First-principles data

We ran r2SCAN+SOC on mobile electrons in Bi2MgS4 (space group C2/m) and found that its 900 K Seebeck coefficient when doped to 1e+18 carriers per cubic centimeter is -652 μV K⁻¹, its 900 K Seebeck coefficient when doped to 1e+19 carriers per cubic centimeter is -455 μV K⁻¹, its 900 K Seebeck coefficient when doped to 1e+20 carriers per cubic centimeter is -257 μV K⁻¹ and its 900 K Seebeck coefficient when doped to 1e+21 carriers per cubic centimeter is -82 μV K⁻¹.
We ran HSE06+SOC on hole transport in SrZnPF (space group P4/nmm) and found that its 900 K Seebeck coefficient when doped to 1e+18 carriers per cubic centimeter is 718 μV K⁻¹, its 900 K Seebeck coefficient when doped to 1e+19 carriers per cubic centimeter is 520 μV K⁻¹, its 900 K Seebeck coefficient when doped to 1e+20 carriers per cubic centimeter is 321 μV K⁻¹ and its 900 K Seebeck coefficient when doped to 1e+21 carriers per cubic centimeter is 123 μV K⁻¹.
We ran HSE06+SOC on mobile electrons in alpha-strontium metatantalate and found that its 900 K Seebeck coefficient when doped to 1e+18 carriers per cubic centimeter is -700 μV K⁻¹, its 900 K Seebeck coefficient when doped to 1e+19 carriers per cubic centimeter is -502 μV K⁻¹, its 900 K Seebeck coefficient when doped to 1e+20 carriers per cubic centimeter is -308 μV K⁻¹ and its 900 K Seebeck coefficient when doped to 1e+21 carriers per cubic centimeter is -138 μV K⁻¹.
We ran r2SCAN+SOC on mobile electrons in MgGaAlTe4 (space group I-4) and found that its 900 K Seebeck coefficient when doped to 1e+18 carriers per cubic centimeter is -528 μV K⁻¹, its 900 K Seebeck coefficient when doped to 1e+19 carriers per cubic centimeter is -333 μV K⁻¹, its 900 K Seebeck coefficient when doped to 1e+20 carriers per cubic centimeter is -165 μV K⁻¹ and its 900 K Seebeck coefficient when doped to 1e+21 carriers per cubic centimeter is -88 μV K⁻¹.
We ran HSE06+SOC on mobile electrons in Ga4TiO8 (space group C2/m) and found that its 900 K Seebeck coefficient when doped to 1e+18 carriers per cubic centimeter is -733 μV K⁻¹, its 900 K Seebeck coefficient when doped to 1e+19 carriers per cubic centimeter is -534 μV K⁻¹, its 900 K Seebeck coefficient when doped to 1e+20 carriers per cubic centimeter is -336 μV K⁻¹ and its 900 K Seebeck coefficient when doped to 1e+21 carriers per cubic centimeter is -136 μV K⁻¹.
We ran r2SCAN+SOC on hole transport in ZnSb2 (space group P2_1/c) (remark: The undoped crystal's own electrons and holes change the coefficient by 10 μV/K or more up to 10¹⁸ per cm³ at 600 K and up to 10¹⁹ at 900 K, and the second set's often at heavier doping and lower temperature too. Those values hang on the gap, and on giving electrons and holes the same relaxation time. r2SCAN usually makes a gap too narrow. HSE06 gives these bands a gap of 0.80 eV) and found that its 900 K Seebeck coefficient when doped to 1e+18 carriers per cubic centimeter is 96 μV K⁻¹, its 900 K Seebeck coefficient when doped to 1e+19 carriers per cubic centimeter is 315 μV K⁻¹, its 900 K Seebeck coefficient when doped to 1e+20 carriers per cubic centimeter is 185 μV K⁻¹ and its 900 K Seebeck coefficient when doped to 1e+21 carriers per cubic centimeter is 54 μV K⁻¹.
When holes in AgBO2 (space group I-42d) is calculated with HSE06+SOC, the 900 K Seebeck coefficient when doped to 1e+18 carriers per cubic centimeter is 896 μV K⁻¹, the 900 K Seebeck coefficient when doped to 1e+19 carriers per cubic centimeter is 697 μV K⁻¹, the 900 K Seebeck coefficient when doped to 1e+20 carriers per cubic centimeter is 499 μV K⁻¹ and the 900 K Seebeck coefficient when doped to 1e+21 carriers per cubic centimeter is 303 μV K⁻¹.
When mobile electrons in NaCuSe (space group P4/nmm) is calculated with r2SCAN+SOC (remark: The undoped crystal's own electrons and holes change the coefficient by 10 μV/K or more up to 10¹⁸ per cm³ at 900 K, and the second set's often at heavier doping and lower temperature too. Those values hang on the gap, and on giving electrons and holes the same relaxation time. r2SCAN usually makes a gap too narrow. HSE06 gives these bands a gap of 1.16 eV), the 900 K Seebeck coefficient when doped to 1e+18 carriers per cubic centimeter is -242 μV K⁻¹, the 900 K Seebeck coefficient when doped to 1e+19 carriers per cubic centimeter is -195 μV K⁻¹ and the 900 K Seebeck coefficient when doped to 1e+20 carriers per cubic centimeter is -74 μV K⁻¹.
When mobile electrons in Rb2PtH4 (space group P4_2/mnm) is calculated with HSE06+SOC, the 900 K Seebeck coefficient when doped to 1e+18 carriers per cubic centimeter is -772 μV K⁻¹, the 900 K Seebeck coefficient when doped to 1e+19 carriers per cubic centimeter is -574 μV K⁻¹, the 900 K Seebeck coefficient when doped to 1e+20 carriers per cubic centimeter is -375 μV K⁻¹ and the 900 K Seebeck coefficient when doped to 1e+21 carriers per cubic centimeter is -178 μV K⁻¹.
When hole transport in SrTeSe2 (space group Pm) is calculated with HSE06+SOC, the 900 K Seebeck coefficient when doped to 1e+18 carriers per cubic centimeter is 329 μV K⁻¹, the 900 K Seebeck coefficient when doped to 1e+19 carriers per cubic centimeter is 423 μV K⁻¹, the 900 K Seebeck coefficient when doped to 1e+20 carriers per cubic centimeter is 242 μV K⁻¹ and the 900 K Seebeck coefficient when doped to 1e+21 carriers per cubic centimeter is 97 μV K⁻¹.
We ran r2SCAN+SOC on electrons in Pb3SnTe4 (space group Pm-3m) (remark: The undoped crystal's own electrons and holes change the coefficient by 10 μV/K or more up to 10¹⁹ per cm³ at 300 K, up to 10¹⁹ at 600 K and up to 10²⁰ at 900 K, and the second set's often at heavier doping and lower temperature too. Those values hang on the overlap, and on giving electrons and holes the same relaxation time. r2SCAN can close a real gap. HSE06 gives these bands no gap) and found that its 900 K Seebeck coefficient when doped to 1e+18 carriers per cubic centimeter is -29 μV K⁻¹, its 900 K Seebeck coefficient when doped to 1e+19 carriers per cubic centimeter is -53 μV K⁻¹ and its 900 K Seebeck coefficient when doped to 1e+20 carriers per cubic centimeter is -128 μV K⁻¹.
We ran HSE06+SOC on hole transport in K3BaCu7S6 (space group C2/m) and found that its 900 K Seebeck coefficient when doped to 1e+18 carriers per cubic centimeter is 633 μV K⁻¹, its 900 K Seebeck coefficient when doped to 1e+19 carriers per cubic centimeter is 494 μV K⁻¹, its 900 K Seebeck coefficient when doped to 1e+20 carriers per cubic centimeter is 298 μV K⁻¹ and its 900 K Seebeck coefficient when doped to 1e+21 carriers per cubic centimeter is 116 μV K⁻¹.
When hole transport in Na2AuSb (space group Cmcm) is calculated with HSE06+SOC, the 900 K Seebeck coefficient when doped to 1e+18 carriers per cubic centimeter is -7 μV K⁻¹, the 900 K Seebeck coefficient when doped to 1e+19 carriers per cubic centimeter is 388 μV K⁻¹, the 900 K Seebeck coefficient when doped to 1e+20 carriers per cubic centimeter is 289 μV K⁻¹ and the 900 K Seebeck coefficient when doped to 1e+21 carriers per cubic centimeter is 130 μV K⁻¹.
We ran HSE06+SOC on electrons in BiScSe3 (space group P21/m) and found that its 900 K Seebeck coefficient when doped to 1e+18 carriers per cubic centimeter is -401 μV K⁻¹, its 900 K Seebeck coefficient when doped to 1e+19 carriers per cubic centimeter is -385 μV K⁻¹, its 900 K Seebeck coefficient when doped to 1e+20 carriers per cubic centimeter is -201 μV K⁻¹ and its 900 K Seebeck coefficient when doped to 1e+21 carriers per cubic centimeter is -54 μV K⁻¹.
We ran HSE06+SOC on electrons in rock-salt ScAs (space group Fm-3m) and found that its 900 K Seebeck coefficient when doped to 1e+18 carriers per cubic centimeter is -15 μV K⁻¹, its 900 K Seebeck coefficient when doped to 1e+19 carriers per cubic centimeter is -15 μV K⁻¹, its 900 K Seebeck coefficient when doped to 1e+20 carriers per cubic centimeter is -16 μV K⁻¹ and its 900 K Seebeck coefficient when doped to 1e+21 carriers per cubic centimeter is -24 μV K⁻¹.
We ran r2SCAN+SOC on mobile electrons in CoSbP (space group P2_1/c) (remark: The undoped crystal's own electrons and holes change the coefficient by 10 μV/K or more up to 10¹⁸ per cm³ at 300 K, up to 10²⁰ at 600 K and up to 10²⁰ at 900 K, and the second set's often at heavier doping and lower temperature too. Those values, of which some even have their sign reversed, hang on the gap, and on giving electrons and holes the same relaxation time. r2SCAN usually makes a gap too narrow. HSE06 gives these bands a gap of 0.28 eV) and found that its 900 K Seebeck coefficient when doped to 1e+18 carriers per cubic centimeter is 58 μV K⁻¹, its 900 K Seebeck coefficient when doped to 1e+19 carriers per cubic centimeter is 38 μV K⁻¹, its 900 K Seebeck coefficient when doped to 1e+20 carriers per cubic centimeter is -146 μV K⁻¹ and its 900 K Seebeck coefficient when doped to 1e+21 carriers per cubic centimeter is -189 μV K⁻¹.
We ran r2SCAN+SOC on electrons in CaLaGaO4 (space group Pnma) and found that its 900 K Seebeck coefficient when doped to 1e+18 carriers per cubic centimeter is -545 μV K⁻¹, its 900 K Seebeck coefficient when doped to 1e+19 carriers per cubic centimeter is -349 μV K⁻¹ and its 900 K Seebeck coefficient when doped to 1e+20 carriers per cubic centimeter is -166 μV K⁻¹.
When mobile electrons in Cu2ZrS3 (space group C2/m) is calculated with r2SCAN+SOC (remark: The undoped crystal's own electrons and holes change the coefficient by 10 μV/K or more up to 10¹⁸ per cm³ at 600 K and up to 10¹⁹ at 900 K, and the second set's often at heavier doping and lower temperature too. Those values hang on the gap, and on giving electrons and holes the same relaxation time. r2SCAN usually makes a gap too narrow), the 900 K Seebeck coefficient when doped to 1e+18 carriers per cubic centimeter is -230 μV K⁻¹, the 900 K Seebeck coefficient when doped to 1e+19 carriers per cubic centimeter is -374 μV K⁻¹, the 900 K Seebeck coefficient when doped to 1e+20 carriers per cubic centimeter is -253 μV K⁻¹ and the 900 K Seebeck coefficient when doped to 1e+21 carriers per cubic centimeter is -78 μV K⁻¹.
We ran r2SCAN+SOC on mobile electrons in MgAl2GeN4 (space group I-42m) and found that its 900 K Seebeck coefficient when doped to 1e+18 carriers per cubic centimeter is -595 μV K⁻¹, its 900 K Seebeck coefficient when doped to 1e+19 carriers per cubic centimeter is -400 μV K⁻¹, its 900 K Seebeck coefficient when doped to 1e+20 carriers per cubic centimeter is -226 μV K⁻¹ and its 900 K Seebeck coefficient when doped to 1e+21 carriers per cubic centimeter is -88 μV K⁻¹.
When hole transport in BeZnSi2P4 (space group I-4) is calculated with r2SCAN+SOC, the 900 K Seebeck coefficient when doped to 1e+18 carriers per cubic centimeter is 712 μV K⁻¹, the 900 K Seebeck coefficient when doped to 1e+19 carriers per cubic centimeter is 514 μV K⁻¹, the 900 K Seebeck coefficient when doped to 1e+20 carriers per cubic centimeter is 319 μV K⁻¹ and the 900 K Seebeck coefficient when doped to 1e+21 carriers per cubic centimeter is 141 μV K⁻¹.
When holes in SiSeS (space group Ima2) is calculated with HSE06+SOC, the 900 K Seebeck coefficient when doped to 1e+18 carriers per cubic centimeter is 746 μV K⁻¹, the 900 K Seebeck coefficient when doped to 1e+19 carriers per cubic centimeter is 548 μV K⁻¹, the 900 K Seebeck coefficient when doped to 1e+20 carriers per cubic centimeter is 349 μV K⁻¹ and the 900 K Seebeck coefficient when doped to 1e+21 carriers per cubic centimeter is 152 μV K⁻¹.
We ran HSE06+SOC on hole transport in Zn3MoN4 (space group Pmn2_1) and found that its 900 K Seebeck coefficient when doped to 1e+18 carriers per cubic centimeter is 730 μV K⁻¹, its 900 K Seebeck coefficient when doped to 1e+19 carriers per cubic centimeter is 533 μV K⁻¹, its 900 K Seebeck coefficient when doped to 1e+20 carriers per cubic centimeter is 339 μV K⁻¹ and its 900 K Seebeck coefficient when doped to 1e+21 carriers per cubic centimeter is 171 μV K⁻¹.
We ran HSE06+SOC on mobile electrons in LiN3 (lithium azide) (space group C2/m) and found that its 900 K Seebeck coefficient when doped to 1e+18 carriers per cubic centimeter is -786 μV K⁻¹, its 900 K Seebeck coefficient when doped to 1e+19 carriers per cubic centimeter is -588 μV K⁻¹, its 900 K Seebeck coefficient when doped to 1e+20 carriers per cubic centimeter is -392 μV K⁻¹ and its 900 K Seebeck coefficient when doped to 1e+21 carriers per cubic centimeter is -213 μV K⁻¹.
When hole transport in Ba3PdAl10O20 (space group C2/m) is calculated with HSE06+SOC, the 900 K Seebeck coefficient when doped to 1e+18 carriers per cubic centimeter is 734 μV K⁻¹, the 900 K Seebeck coefficient when doped to 1e+19 carriers per cubic centimeter is 535 μV K⁻¹, the 900 K Seebeck coefficient when doped to 1e+20 carriers per cubic centimeter is 336 μV K⁻¹ and the 900 K Seebeck coefficient when doped to 1e+21 carriers per cubic centimeter is 125 μV K⁻¹.